Computed values

r2SCAN gives Mn2P2O7 (manganese pyrophosphate) [P21/c, #14] a conventional cell volume of 249.6 Å³, a number of atoms in the cell of 22 and a volume per atom of 11.35 Å³. r2SCAN gives AgGaCl4 (silver tetrachlorogallate) [Cmcm, #63] a conventional cell volume of 631.4 Å³ and a number of formula units Z of 4. PBEsol gives CoNiGeSi [Pmm2, #25] a conventional cell volume of 141.9 Å³, a number of formula units Z of 3 and a volume per atom of 11.82 Å³. PBEsol gives VGeSi [Fdd2, #43] a conventional cell volume of 320.0 Å³, a number of atoms in the cell of 24 and a volume per atom of 13.33 Å³. r2SCAN+rVV10 predicts that ZnRh2SiS6 [Imma, #74] has a conventional cell volume (Z = 8) of 1403 Å³. r2SCAN+rVV10 predicts that monoclinic CuF2 [P21/c] has a conventional cell volume (Z = 2) of 67.68 Å³. r2SCAN gives TaVPd4 [C2/m] a conventional cell volume of 180.7 Å³ and a number of atoms in the cell of 12. PBEsol+D3(BJ) gives AuCuAl2Se4 [I-4, #82] a conventional cell volume (Z = 2) of 351.8 Å³.